| crystal | space group | theory | remark | result |
|---|---|---|---|---|
| tetragonal Li₂MnOSe | P4/mmm | r2SCAN+rVV10 | - | maximum magnetic moment on an individual atom 3.87 μ_B; μ0M 0.00 T; magnetic energy difference ΔE = E_other − EFM (lowest-energy other order) -182 meV per magnetic atom |
| monoclinic LiAgCrF₆ | C2 | r2SCAN+U | - | maximum magnetic moment on an individual atom 2.19 μ_B; Fermi-level spin polarization magnitude 100 %; magnetic energy difference ΔE = E_other − EFM (lowest-energy other order) 29.6 meV per magnetic atom |
| cubic Ni₃S₄ (trinickel tetrasulfide) | Fd3̄m | DFT-r2SCAN | - | maximum magnetic moment on an individual atom 0.47 μ_B; μ0M 0.03 T; Fermi-level spin polarization magnitude 59 % |
| tetragonal Fe₆CoGa | P4/mmm | DFT-r2SCAN | - | maximum magnetic moment on an individual atom 2.85 μ_B; μ0M 2.18 T; Fermi-level spin polarization magnitude 12 %; magnetic energy difference ΔE = E_other − EFM (lowest-energy other order) 193 meV per magnetic atom |
| tetragonal Li₂V₈Au₃H₇ | I4̄m2 | DFT-r2SCAN | - | maximum magnetic moment on an individual atom 1.45 μ_B; μ0M 0.00 T; Fermi-level spin polarization magnitude 0.0 % |
| orthorhombic MnFeP₂ | Pmn2₁ | DFT-r2SCAN | the magnetic order is undecided | maximum magnetic moment on an individual atom 2.34 μ_B; μ0M 0.25 T; Fermi-level spin polarization magnitude 88 %; magnetic energy difference ΔE = E_other − EFM (lowest-energy other order) -39 meV per magnetic atom |
| tetragonal SmScSi | P4/nmm | DFT-PBE | 4f moments left out | maximum magnetic moment on an individual atom 0.24 μ_B; μ0M 0.16 T; Fermi-level spin polarization magnitude 44 %; magnetic energy difference ΔE = E_other − EFM (lowest-energy other order) 15.8 meV per magnetic atom |
| orthorhombic KCuMn₃S₄ | Ima2 | DFT-PBE | - | maximum magnetic moment on an individual atom 3.32 μ_B; μ0M 0.00 T; magnetic energy difference ΔE = E_other − EFM (lowest-energy other order) -396 meV per magnetic atom |
| Tl2AgFeF6 | Fm-3m | DFT-r2SCAN | - | maximum magnetic moment on an individual atom 3.98 μ_B; μ0M 0.00 T; magnetic energy difference ΔE = E_other − EFM (lowest-energy other order) -11 meV per magnetic atom |
| orthorhombic LiNi₂MnO₄ | Cmmm | r2SCAN+U | - | maximum magnetic moment on an individual atom 3.36 μ_B; μ0M 0.00 T; magnetic energy difference ΔE = E_other − EFM (lowest-energy other order) -92 meV per magnetic atom |
| orthorhombic NaMnVO₄ | Pnma | r2SCAN+U+rVV10 | - | maximum magnetic moment on an individual atom 4.12 μ_B; μ0M 0.00 T; magnetic energy difference ΔE = E_other − EFM (lowest-energy other order) -5 meV per magnetic atom |
| orthorhombic GdPtSi₂ | Immm | DFT-r2SCAN | - | maximum magnetic moment on an individual atom 7.10 μ_B; μ0M 0.00 T; Fermi-level spin polarization magnitude 0.0 %; magnetic energy difference ΔE = E_other − EFM (lowest-energy other order) -7 meV per magnetic atom |